Calculated properties

- As1 Be1 Ca1 H1 (#156): PBEsol on HSE06 bands + SOC (remark: doubtful) hole mobility at 300 K (mean over directions) 141.8 cm²/(V s), hole mobility at 300 K (in the basal plane) 156.8 cm²/(V s)